{"formula": "La8Hf15Ir16Cu", "sg": "P-4m2", "xc": "PBEsol", "conventional cell volume [Å³]": 864.8, "number of formula units Z": 1}
{"formula": "ilmenite CdSnO3", "sg": "R-3", "xc": "HSE06", "conventional cell volume (hexagonal axes) [Å³]": 389.6, "number of formula units Z": 6}
{"formula": "CuBiF4", "sg": "R-3m", "xc": "PBE", "conventional cell volume (hexagonal axes) [Å³]": 266.5, "number of formula units Z": 3}
{"formula": "ScNiAl5", "sg": "P4/mmm", "xc": "PET-OMat-S (machine-learned potential)", "conventional cell volume [Å³]": 114.3, "number of atoms in the cell": 7, "volume per atom [Å³]": 16.32}
{"formula": "Sn3Sc2Se3Te3", "sg": "C2/m", "xc": "PBEsol", "conventional cell volume (Z = 2) [Å³]": 602.2}
{"formula": "TiIr2Al", "sg": "Fm-3m", "xc": "PBEsol", "conventional cell volume (16 atoms) [Å³]": 225.8}
{"formula": "K4FeBi2", "sg": "C2221", "xc": "PBE", "conventional cell volume [Å³]": 1168, "number of formula units Z": 4}
{"formula": "MgZr3Ni8", "sg": "R3m", "xc": "r2SCAN", "conventional cell volume (hexagonal axes) [Å³]": 484.6, "number of atoms in the cell": 36, "volume per atom [Å³]": 13.46}
{"formula": "W3Co2Al3", "sg": "P-62m", "xc": "vdW-DF3-opt2", "conventional cell volume (8 atoms) [Å³]": 114.4}
{"formula": "Ba2Bi2O5", "sg": "P21/c", "xc": "r2SCAN+rVV10", "conventional cell volume (18 atoms) [Å³]": 329.4, "volume per atom [Å³]": 18.30}
{"formula": "AlNbPt2", "sg": "P4/mmm", "xc": "PET-OMAD-S (machine-learned potential)", "conventional cell volume (4 atoms) [Å³]": 59.85, "volume per atom [Å³]": 14.96}
{"formula": "As2SeSBr2", "sg": "Pm", "xc": "LDA", "conventional cell volume [Å³]": 146.2, "number of atoms in the cell": 6}